Values from experiment

When ZnSe (hexagonal, P63mc, 4 atoms per cell) is measured, the unit-cell volume is 90.44 Å³.